Computed values

| compound | space group | functional | remark | magnetic moment [μB/formula unit] |
|---|---|---|---|---|
| F6 Fe1 Ir1 | No. 148 | r²SCAN | - | 0.00 |
| Y3ScO6 | Ia-3 | r²SCAN | - | 0.00 |
| Co1 Ge3 Nd1 | No. 107 | r²SCAN | 4f moments left out | 0.00 |
| Co1 Mn1 Si2 Sr1 | No. 123 | r²SCAN | - | 0.43 |
| C7 Mg2 O2 Ti7 | No. 139 | r²SCAN+rVV10 | - | 0.00 |
| Eu1 Fr1 O8 W2 | No. 15 | r²SCAN+U | - | 6.0 |
| Sr2CaF6 | P-3m1 | r²SCAN+rVV10 | - | 0.00 |
| HfNbB2 | Cmcm | r²SCAN | - | 0.00 |
| Ba1 Fe1 O10 V3 | No. 2 | r²SCAN | - | 0.00 |
| Cr2AgCu | P4/mmm | EV93 | - | 0.00 |
| RaAg | Cmcm | r²SCAN | - | 0.00 |
| Fe1 Ru1 | No. 221 | LDA (VWN) | other calculations of this phase find no net moment | 2.9 |
| Cu1 Li1 O4 V1 | No. 74 | HSE06 | in its own antiferromagnetic order | 0.00 |
| B5 Ce1 Mo3 Ru3 | No. 174 | r²SCAN | - | 0.00 |
| C1 Ge1 Ta3 | No. 63 | r²SCAN | - | 0.00 |
| Cr1 Cu3 | No. 139 | PBEsol | - | 0.00 |